Calculated properties

LaAuAg in I4mm, No. 107 by MACE-MPA-0 (machine-learned potential) => bulk modulus B_0 62 GPa
BaBr2·2H2O in C2/c, No. 15 by r2SCAN meta-GGA => bulk modulus B_0 28 GPa
Sc3Hf2N5 in C2/m, No. 12 by r2SCAN meta-GGA => bulk modulus B_0 239 GPa
MgZrAuPd in F-43m, No. 216 by EAM (force field) => bulk modulus B_0 130 GPa